When Nb₂MnFe₃ in P6₃/mmc, #194 is calculated with DFT-r2SCAN, the volume of the conventional unit cell (12 atoms) is 165.0 Å³.

We ran DFT-r2SCAN on LiAuO₂ in P4₂/mmc, #131 and found that its cell volume V is 93.36 Å³, its number of formula units Z is 2 and its volume per atom is 11.67 Å³.

When ZnF₂ in Fm3̄m, #225 is calculated with DFT-PBE, the cell volume V (Z = 4) is 131.3 Å³.

When BAlAsSb in Pmm2, #25 is calculated with PET-OMAD-S (machine-learned potential), the volume of the unit cell is 81.36 Å³ and the number of atoms in the cell is 4.

When Ca₂UAs₂O₁₀ in C2/m, #12 is calculated with PBEsol+U, the unit cell volume is 413.4 Å³ and the number of atoms in the cell is 30.

When Mg2STe in R-3m is calculated with DFT-HSE06, the volume of the conventional unit cell (hexagonal axes) is 519.4 Å³ and the number of atoms in the cell is 24.

We ran DFT (LDA) on TiSi in Cmmm, #65 and found that its unit-cell volume is 55.18 Å³ and its number of formula units Z is 2.

We ran DFT-r2SCAN on La₅AuGa₄ in P4/mmm, #123 and found that its volume of the unit cell (10 atoms) is 268.1 Å³.

We ran MACE-MPA-0 (machine-learned potential) on Hf₃Si₅ in P6̄2m, #189 and found that its cell volume (8 atoms) is 132.7 Å³.

We ran DFT-r2SCAN on Pd₄H₃ in Cmmm, #65 and found that its unit cell volume (14 atoms) is 133.7 Å³.

We ran revTPSS on AlBAs₂ in P4̄m2, #115 and found that its volume of the conventional unit cell is 72.58 Å³, its number of formula units Z is 1 and its volume per atom is 18.14 Å³.

When Ti4O2PSe in P-6m2 is calculated with DFT-r2SCAN, the unit cell volume (8 atoms) is 102.7 Å³ and the volume per atom is 12.83 Å³.

We ran BLYP on LaIrAu in P6̄m2, #187 and found that its volume of the conventional unit cell is 75.58 Å³ and its number of atoms in the cell is 3.

When YAu₂Tl in Fm3̄m, #225 is calculated with PET-OMat-S (machine-learned potential), the volume of the unit cell is 358.3 Å³ and the number of atoms in the cell is 16.

We ran AM05+U on CdZn2S3 in P3m1 and found that its unit cell volume (Z = 1) is 123.4 Å³.

When Bi₂Se₂Te in Cm, #8 is calculated with rVV10, the unit cell volume is 318.9 Å³ and the number of formula units Z is 2.